r2SCAN meta-GGA run on orthorhombic PdRh₅Zr₆ [Immm] finished: ωp = 4.89 eV, square root of the mean-square Fermi velocity = 4.68 ×10⁵ m/s, ρλ = 10.1 ×10⁻¹⁶ Ω m², minimum unscreened plasma frequency = 4.23 eV, Drude plasma energy (maximum over directions) = 5.87 eV, best-axis ρλ = 7.06 ×10⁻¹⁶ Ω m²
r2SCAN + spin-orbit coupling run on monoclinic caesium tetrachloroaurate [C2/c] finished: intrinsic conductivity per relaxation time σ/τ at 900 K along the second most conductive axis = 4.9e-05 ×10¹⁸ per Ω m s, relaxation-time-normalized conductivity at 900 K (undoped, third-highest principal value) = 1.8e-05 ×10¹⁸ per Ω m s